Simulation summary

We ran r²SCAN on LaNi₂B₂C (lanthanum nickel borocarbide) in I4/mmm and found that its Im ε_inter at ħω = 3 eV is 9.0 and its Im ε_inter at ħω = 5 eV is 5.9.
When Y2MgRu2 in P4/mbm is calculated with r²SCAN, the Im ε_inter at ħω = 0.5 eV is 43, the Im ε_inter at ħω = 0.75 eV is 43, the Im ε_inter at ħω = 1 eV is 39, the Im ε_inter at ħω = 1.25 eV is 31, the Im ε_inter at ħω = 1.5 eV is 29 and the Im ε_inter at ħω = 2 eV is 27.
We ran r²SCAN on Ni2PtSe4 in Fd-3m and found that its Im ε_inter at ħω = 0.5 eV is 59, its Im ε_inter at ħω = 0.75 eV is 48, its Im ε_inter at ħω = 1 eV is 36, its Im ε_inter at ħω = 1.25 eV is 30, its Im ε_inter at ħω = 1.5 eV is 26 and its Im ε_inter at ħω = 2 eV is 18.
When Zr5SnSb2 in I4/mcm is calculated with r²SCAN, the Im ε_inter at ħω = 0.5 eV is 54, the Im ε_inter at ħω = 0.75 eV is 38, the Im ε_inter at ħω = 1 eV is 36, the Im ε_inter at ħω = 1.25 eV is 25, the Im ε_inter at ħω = 1.5 eV is 20 and the Im ε_inter at ħω = 2 eV is 14.
We ran r²SCAN on Y2PdAgGa4 in Amm2 and found that its Im ε_inter at ħω = 0.5 eV is 41, its Im ε_inter at ħω = 0.75 eV is 38, its Im ε_inter at ħω = 1 eV is 41, its Im ε_inter at ħω = 1.25 eV is 28, its Im ε_inter at ħω = 1.5 eV is 27 and its Im ε_inter at ħω = 2 eV is 19.
We ran r²SCAN on TiGeSe in P4/nmm and found that its Im ε_inter at ħω = 3 eV is 21 and its Im ε_inter at ħω = 5 eV is 12.
When Nb₄TaHf in C2/m is calculated with r²SCAN, the Im ε_inter at ħω = 0.5 eV is 108, the Im ε_inter at ħω = 0.75 eV is 52, the Im ε_inter at ħω = 1 eV is 37, the Im ε_inter at ħω = 1.25 eV is 22, the Im ε_inter at ħω = 1.5 eV is 17 and the Im ε_inter at ħω = 2 eV is 13.
We ran r²SCAN on AgPtPdB in R3m and found that its Im ε_inter at ħω = 0.5 eV is 31, its Im ε_inter at ħω = 0.75 eV is 35, its Im ε_inter at ħω = 1 eV is 20, its Im ε_inter at ħω = 1.25 eV is 24, its Im ε_inter at ħω = 1.5 eV is 22 and its Im ε_inter at ħω = 2 eV is 17.
We ran r²SCAN on Ga₄AgPd₃La₂ in P4̄m2 and found that its Im ε_inter at ħω = 0.5 eV is 98, its Im ε_inter at ħω = 0.75 eV is 54, its Im ε_inter at ħω = 1 eV is 36, its Im ε_inter at ħω = 1.25 eV is 24, its Im ε_inter at ħω = 1.5 eV is 18 and its Im ε_inter at ħω = 2 eV is 13.
When SnAu₆Ag in P6̄m2 is calculated with r²SCAN, the Im ε_inter at ħω = 3 eV is 7.6 and the Im ε_inter at ħω = 5 eV is 4.9.
We ran r²SCAN+rVV10 on Pd₃MgBa₂Sb₄ in P4̄m2 and found that its Im ε_inter at ħω = 3 eV is 10 and its Im ε_inter at ħω = 5 eV is 7.6.
When InPt₄Ca₂Sb₃ in P4̄m2 is calculated with r²SCAN, the Im ε_inter at ħω = 3 eV is 8.8 and the Im ε_inter at ħω = 5 eV is 6.8.
When Al₂Ga₅Mg₅ in C2/m is calculated with r²SCAN, the Im ε_inter at ħω = 3 eV is 11 and the Im ε_inter at ħω = 5 eV is 2.3.
We ran r²SCAN on Ga₂Ru₂SrC in P4/mmm and found that its Im ε_inter at ħω = 3 eV is 11 and its Im ε_inter at ħω = 5 eV is 6.7.
When Mg5NbRh6 in Cmmm is calculated with r²SCAN, the Im ε_inter at ħω = 0.5 eV is 63, the Im ε_inter at ħω = 0.75 eV is 39, the Im ε_inter at ħω = 1 eV is 24, the Im ε_inter at ħω = 1.25 eV is 21, the Im ε_inter at ħω = 1.5 eV is 21 and the Im ε_inter at ħω = 2 eV is 21.
When Rh₃BaSi₂ in Imma is calculated with r²SCAN, the Im ε_inter at ħω = 0.5 eV is 37, the Im ε_inter at ħω = 0.75 eV is 13, the Im ε_inter at ħω = 1 eV is 14, the Im ε_inter at ħω = 1.25 eV is 17, the Im ε_inter at ħω = 1.5 eV is 19 and the Im ε_inter at ħω = 2 eV is 17.